Calculated properties

At the r²SCAN+rVV10 level, I-42d ZnSnAs2(100) on Fm-3m Ar(100) shows an ideal work of separation of 0.0190 J m-2, a minimum distance across the interface d_min of 3.66 angstrom and an interface dipole (ID) of -0.271 eV.